* LaCrTeO6 (P-31c): r2SCAN+U entropy of lattice vibrations at 50 K 11.7 J/(mol K), entropy of lattice vibrations at 100 K 42.3 J/(mol K), entropy of lattice vibrations at 200 K 107.1 J/(mol K), entropy of lattice vibrations at 298 K 165.6 J/(mol K), entropy of lattice vibrations at 600 K 297.9 J/(mol K), entropy of lattice vibrations at 1000 K 406.8 J/(mol K)
* CoSnO3 (R-3): r2SCAN+U entropy of lattice vibrations at 50 K 4.5 J/(mol K), entropy of lattice vibrations at 100 K 20.5 J/(mol K), entropy of lattice vibrations at 200 K 59.5 J/(mol K), entropy of lattice vibrations at 298 K 94.0 J/(mol K), entropy of lattice vibrations at 600 K 169.5 J/(mol K), entropy of lattice vibrations at 1000 K 230.5 J/(mol K)